Simulation summary

crystal & symmetry & case & method & remark & result & experiment \\
\hline
hexagonal LaSnZn & P6$_{3}$/mmc & - & r²SCAN & without LO-TO splitting & top optical phonon 185 cm⁻¹ & - \\
hexagonal BP & P$\bar{6}$m2 & under uniaxial strain of -2% in the [1$\bar{1}$00] direction & GFN1-xTB (tight binding) & - & energy relative to the unstrained cell 7.132 meV/atom; uniaxial stress, positive in tension -7.182 GPa & - \\
rhombohedral Cu$_{3}$S$_{3}$TeV & R3m & for T = 600 K & r²SCAN & - & frequency below which heat is carried (50%) 42 cm-1; frequency below which heat is carried (90%) 66 cm-1 & - \\
BaSe$_{3}$(100) [P$\bar{4}$2$_{1}$m]/Al$_{4}$C$_{3}$(0001) [R$\bar{3}$m] & - & - & r2SCAN+rVV10 & - & work of separation 0.49 J/m²; shortest distance across 2.54 Å; interface dipole 0.24 eV & - \\
tetragonal Pd$_{3}$Pt$_{4}$Sb & I4/mmm & - & r²SCAN & - & states at the Fermi level per eV per atom of its element (Pd 4d) 1.25; states at the Fermi level per eV per atom of its element (Pt 5d) 1.04; states at the Fermi level per eV per atom of its element (Sb 5s) 0.17; states at the Fermi level per eV per atom of its element (Sb 5p) 0.15 & - \\
CaNiRhP$_{2}$ (calcium nickel rhodium phosphide) & I4/mmm & - & r²SCAN & - & reflectance (450 nm) 45 %; reflectance (550 nm) 50 %; reflectance (633 nm) 58 %; reflectance (650 nm) 59 % & - \\
orthorhombic Ca$_{3}$SrTe$_{4}$ & Cmmm & - & r2SCAN+SOC & - & undoped Seebeck coefficient with scattering by density of states (900 K) -64 μV/K & - \\
OsGe2 & C2/m & - & r2SCANh & - & energy of formation -0.11 eV per atom & - \\
zircon (O$_{4}$SiZr) & - & - & r2SCAN shifted to the HSE06 gap & - & refractive index at 589 nm (across c) 1.89; refractive index at 589 nm (along c) 1.95 & refractive index = 1.92 (zircon, in the basal plane, red light), refractive index = 2.015 (zircon, single crystal, at 590 nm, along c, high zircon) \\
orthorhombic CuGa$_{5}$LaNi & Imm2 & - & r²SCAN & - & resistivity times mean free path along worst axis 18.3 ×10⁻¹⁶ Ω m² & - \\
monoclinic GaI$_{2}$K & Cm & - & r2SCAN+rVV10 & - & distance to the next valence band 1.58 eV & - \\
monoclinic O$_{2}$Zr & P2$_{1}$/c & point defect Zr$_{i}$ & r2SCAN with HSE06 band edges & further charges may be stable & zero phonon line (hole capture at charge +3) 2.86 eV; relaxation energy (hole capture at charge +3) 0.81 eV; emission peak if radiative (hole capture at charge +3) 2.05 eV; emission width at 300 K (hole capture at charge +3) 0.60 eV & - \\
monoclinic C$_{5}$H$_{11}$NO$_{2}$ & P2$_{1}$/c & - & optB88-vdW & doubtful & hole mass (harmonic mean over directions) 5.185 m_e & - \\
Al5P3S3 & Pmm2 & - & r²SCAN & - & energy of formation -0.96 eV per atom & - \\
monoclinic PS & P2$_{1}$/c & - & r2SCAN+rVV10 & - & elastic constant (C11) 17.8 GPa; elastic constant (C12) 5.5 GPa; elastic constant (C13) 5.2 GPa; elastic constant (C22) 88.6 GPa; elastic constant (C23) 5.1 GPa; elastic constant (C33) 19.2 GPa & - \\
Ag3Zn & Pmmn & - & r²SCAN & - & states at the Fermi level 0.25 per eV per atom & - \\
ZrAuZn11 & C2/m & - & r²SCAN & - & shear modulus 58.9 GPa; Young's modulus 150 GPa; Poisson ratio 0.28; density 8.59 g/cm³; hydrostatic bulk modulus 111 GPa; universal anisotropy index 0.28 & - \\
perovskite CoInO$_{3}$ & Pnma & - & r2SCAN+U & - & electron mass (along b) 1.1 m_e; electron mass (along c) 1.6 m_e; electron mass (along a) 1.8 m_e & - \\
tetragonal ordered CuTe$_{0.5}$Se$_{0.25}$S$_{0.25}$ & I-42m & - & r²SCAN & - & mean Bader charge (Cu) 0.39 e; mean Bader charge (Te) -0.11 e; mean Bader charge (Se) -0.58 e; mean Bader charge (S) -0.77 e & - \\
(110)-oriented orthorhombic B$_{2}$Ga$_{2}$O$_{7}$Sr surface & Cmcm & top layer O, then GaO$_{2}$ & r²SCAN & - & filled surface states above valence top 0.53 eV; tensile surface stress averaged over directions 0.2 N/m & - \\
triclinic I$_{2}$Se$_{2}$Ti & P$\bar{1}$ & - & r2SCAN+rVV10 & - & nearest neighbours (Se–Se) 2.30 Å; nearest neighbours (Ti–Se) 2.59 Å; nearest neighbours (Ti–I) 2.84 Å & - \\
α-Al2O3 & R-3c & C on Al's site next to Zr on Al's site & r²SCAN & C_Al–Zr_Al(0) has rearranged away from the named sites & transition level above valence band (+2/0) 3.34 eV & - \\
monoclinic CrFeGe$_{2}$ & P2$_{1}$ & - & r²SCAN & - & states at the Fermi level 0.27 per eV per atom & - \\
non-crystalline Ge$_{0.26}$Se$_{0.4}$S$_{0.34}$ & - & - & r2SCAN+rVV10 & a learned potential made the glass & density 3.476 g/cm³; Young's modulus 14.286 GPa; mean coordination 2.520; mean bond length 2.300 Å; formation energy -0.178 eV/atom & - \\